Simulation summary

monoclinic Ce<sub>2</sub>ZrO<sub>6</sub> (311) [C2/c] by r²SCAN -> surface formation energy 0.96 J m-2
monoclinic CaMg<sub>2</sub>Cu<sub>2</sub> (010) [C2/m], 8.1 Å slab by rev-vdW-DF2 (remark: doubtful: it includes the strain energy of another functional's geometry) -> surface formation energy 0.91 J m-2
hexagonal Al<sub>2</sub>GeC (10-12) [P6<sub>3</sub>/mmc] by r²SCAN -> surface formation energy 1.23 J m-2
orthorhombic ordered Ba<sub>0.75</sub>Sr<sub>0.25</sub>O (201) [Cmmm], Ba<sub>3</sub>SrO<sub>4</sub>-terminated, with Ba<sub>3</sub>SrO<sub>4</sub> beneath by r²SCAN -> surface formation energy 0.42 J m-2
hexagonal La<sub>3</sub>MgAlS<sub>7</sub> (10-10) [P6<sub>3</sub>], terminated by half a plane of Mg, with S beneath by r²SCAN -> surface formation energy 0.83 J m-2
rhombohedral SrNiCu<sub>2</sub> (11-20) [R3m], 6.2 Å slab by AM05 -> surface formation energy 1.46 J m-2
tetragonal Ti<sub>2</sub>SnO<sub>6</sub> (100) [P4<sub>2</sub>/mnm] by r2SCAN+rVV10 -> surface formation energy 1.27 J m-2
monoclinic ordered CdSiAs<sub>0.5</sub>P<sub>1.5</sub> (101) [C2] by r²SCAN -> surface formation energy 0.78 J m-2
orthorhombic CdBeSe<sub>2</sub> (010) [Pna2<sub>1</sub>] by r²SCAN -> surface formation energy 0.37 J m-2
monoclinic Pb<sub>7</sub>HgTi<sub>12</sub>O<sub>32</sub> (11-2) [Cm] by r2SCAN+rVV10 -> surface formation energy 0.67 J m-2
monoclinic dirhenium heptoxide (101) [P2<sub>1</sub>/m] by r²SCAN -> surface formation energy 0.06 J m-2
tetragonal FeCu<sub>2</sub>Al<sub>4</sub> (101) [I4/mmm], 7.6 Å slab by GGA-PBEsol -> surface formation energy 1.69 J m-2
rhombohedral SrLa<sub>2</sub>P (11-20) [R3m], 6.1 Å slab by GGA-PBEsol -> surface formation energy 0.77 J m-2
rhombohedral Co<sub>4</sub>Cu (10-11) [R-3m], 6.4 Å slab by GGA-PBEsol -> surface formation energy 2.78 J m-2
trigonal Ni<sub>2</sub>AuInSb (11-20) [P3m1], 8.5 Å slab by DFT-LDA (remark: doubtful: it includes the strain energy of another functional's geometry) -> surface formation energy 1.37 J m-2
BaMgS2 [Pnma], (100) surface, 14.3 Å film by r²SCAN -> surface formation energy 0.69 J m-2
tetragonal VNi (110) [P4/nmm], 10.4 Å slab by MEAM (force field) -> surface formation energy 2.05 J m-2
magnetoplumbite-type strontium hexagallate (10-12) by r2SCAN+rVV10 -> surface formation energy 1.73 J m-2
orthorhombic CsCuZrSe<sub>2</sub>S (110) [Cmcm] by r²SCAN -> surface formation energy 0.41 J m-2
CsRbHCl [R3m], (11-20) surface, 9.1 Å film by PBEsol+D3(BJ) -> surface formation energy 0.37 J m-2
cubic ordered Mg<sub>0.75</sub>Zn<sub>0.25</sub>Te (221) [P-43m] by r2SCAN+rVV10 -> surface formation energy 0.60 J m-2
AuInO2 [R-3m], (11-20) surface, ending in AuInO2 over AuInO2 by r²SCAN -> surface formation energy 1.04 J m-2
MnFeGa2 [P4/mmm], (111) surface by r2SCAN+rVV10 -> surface formation energy 1.53 J m-2
tetragonal ordered W<sub>0.8</sub>Mo<sub>0.2</sub> (231) [I4/m] by r²SCAN -> surface formation energy 3.76 J m-2